Crystal  Space group  Method  Result
HfB12  Fm-3m  r2SCAN  interband ε2 (3 eV) 7.3; interband ε2 (5 eV) 11
ScCo2P2  P4/nmm, tetragonal  r2SCAN  interband ε2 (0.5 eV) 33; interband ε2 (0.75 eV) 25; interband ε2 (1 eV) 17; interband ε2 (1.25 eV) 19; interband ε2 (1.5 eV) 17; interband ε2 (2 eV) 16
YPdAl4  Cmcm, orthorhombic  r2SCAN  interband ε2 (3 eV) 17; interband ε2 (5 eV) 7.0
Sc2MgZrC  P4/mmm  r2SCAN  interband ε2 (3 eV) 12; interband ε2 (5 eV) 6.9
Sc2NSe  R-3m, rhombohedral  r2SCAN  interband ε2 (0.5 eV) 0.00; interband ε2 (0.75 eV) 0.41; interband ε2 (1 eV) 8.2; interband ε2 (1.25 eV) 5.1; interband ε2 (1.5 eV) 3.1; interband ε2 (2 eV) 5.5
InSbTe2  R3m, rhombohedral  r2SCAN+rVV10  interband ε2 (0.5 eV) 3.6; interband ε2 (0.75 eV) 9.3; interband ε2 (1 eV) 21; interband ε2 (1.25 eV) 45; interband ε2 (1.5 eV) 57; interband ε2 (2 eV) 44
AgAu2Zn6  C2/m  r2SCAN  interband ε2 (3 eV) 10; interband ε2 (5 eV) 3.2
Fe2AlSi  Fm-3m, cubic  r2SCAN  interband ε2 (0.5 eV) 6.7; interband ε2 (0.75 eV) 3.9; interband ε2 (1 eV) 3.4; interband ε2 (1.25 eV) 5.1; interband ε2 (1.5 eV) 8.8; interband ε2 (2 eV) 17
SrNbGe3  P63/mmc, hexagonal  r2SCAN  interband ε2 (3 eV) 16; interband ε2 (5 eV) 8.0
Pd5SiBi  P4/mmm, tetragonal  r2SCAN  interband ε2 (0.5 eV) 68; interband ε2 (0.75 eV) 50; interband ε2 (1 eV) 42; interband ε2 (1.25 eV) 34; interband ε2 (1.5 eV) 30; interband ε2 (2 eV) 21
Ta4W  I4/m  r2SCAN  interband ε2 (3 eV) 17; interband ε2 (5 eV) 16
lithium iron arsenide  P4/nmm, tetragonal  r2SCAN  interband ε2 (3 eV) 11; interband ε2 (5 eV) 7.7
Ni2Rh  Cmcm, orthorhombic  r2SCAN  interband ε2 (3 eV) 13; interband ε2 (5 eV) 4.9
Nb10Sn7  P-31m, trigonal  r2SCAN  interband ε2 (3 eV) 15; interband ε2 (5 eV) 11
Y2ZrAg  P4/mmm, tetragonal  r2SCAN  interband ε2 (0.5 eV) 53; interband ε2 (0.75 eV) 40; interband ε2 (1 eV) 42; interband ε2 (1.25 eV) 34; interband ε2 (1.5 eV) 27; interband ε2 (2 eV) 18
Y4SbPTe2  P2/m, monoclinic  r2SCAN+rVV10  interband ε2 (3 eV) 7.0; interband ε2 (5 eV) 9.4
La2SiP  Cmcm, orthorhombic  r2SCAN+rVV10  interband ε2 (0.5 eV) 16; interband ε2 (0.75 eV) 13; interband ε2 (1 eV) 13; interband ε2 (1.25 eV) 17; interband ε2 (1.5 eV) 13; interband ε2 (2 eV) 11
Sc3Ru  Cmcm, orthorhombic  r2SCAN  interband ε2 (3 eV) 17; interband ε2 (5 eV) 6.0
Ca3NiAl3Si2  P-62m, hexagonal  r2SCAN  interband ε2 (3 eV) 15; interband ε2 (5 eV) 5.9
Hf3Ni7As4  C2/m, monoclinic  r2SCAN  interband ε2 (3 eV) 15; interband ε2 (5 eV) 9.4
trinickel phosphide  Pnma, orthorhombic  r2SCAN  interband ε2 (0.5 eV) 67; interband ε2 (0.75 eV) 51; interband ε2 (1 eV) 37; interband ε2 (1.25 eV) 30; interband ε2 (1.5 eV) 27; interband ε2 (2 eV) 16
CaMg2Zn2Ga2  R-3m, rhombohedral  r2SCAN  interband ε2 (3 eV) 18; interband ε2 (5 eV) 4.5
Sc2InGa  P4/mmm  r2SCAN  interband ε2 (0.5 eV) 42; interband ε2 (0.75 eV) 44; interband ε2 (1 eV) 25; interband ε2 (1.25 eV) 17; interband ε2 (1.5 eV) 17; interband ε2 (2 eV) 18
Lu2Nb2O7  Fd-3m  r2SCAN  interband ε2 (0.5 eV) 3.0; interband ε2 (0.75 eV) 4.0; interband ε2 (1 eV) 2.5; interband ε2 (1.25 eV) 2.0; interband ε2 (1.5 eV) 1.8; interband ε2 (2 eV) 2.2
SrCa2  P-3m1, trigonal  r2SCAN  interband ε2 (0.5 eV) 58; interband ε2 (0.75 eV) 33; interband ε2 (1 eV) 20; interband ε2 (1.25 eV) 16; interband ε2 (1.5 eV) 12; interband ε2 (2 eV) 4.0
SrLa2Ir  R-3m, rhombohedral  r2SCAN  interband ε2 (0.5 eV) 55; interband ε2 (0.75 eV) 49; interband ε2 (1 eV) 32; interband ε2 (1.25 eV) 23; interband ε2 (1.5 eV) 17; interband ε2 (2 eV) 6.4
Sr2Pd4AgSb3  P-4m2, tetragonal  r2SCAN  interband ε2 (3 eV) 8.3; interband ε2 (5 eV) 6.1
CeAuIn  P-62m, hexagonal  r2SCAN  interband ε2 (3 eV) 14; interband ε2 (5 eV) 6.8
TaNb3Ni2  Fmm2, orthorhombic  r2SCAN  interband ε2 (0.5 eV) 96; interband ε2 (0.75 eV) 72; interband ε2 (1 eV) 58; interband ε2 (1.25 eV) 42; interband ε2 (1.5 eV) 38; interband ε2 (2 eV) 26
molybdenum digermanide  P6222, hexagonal  r2SCAN  interband ε2 (0.5 eV) 5.2; interband ε2 (0.75 eV) 11; interband ε2 (1 eV) 19; interband ε2 (1.25 eV) 31; interband ε2 (1.5 eV) 36; interband ε2 (2 eV) 27
SrYPd4In2  P-6m2  r2SCAN  interband ε2 (3 eV) 7.3; interband ε2 (5 eV) 4.6
Sr2YPd4Sb3  P-4m2, tetragonal  r2SCAN  interband ε2 (3 eV) 12; interband ε2 (5 eV) 6.7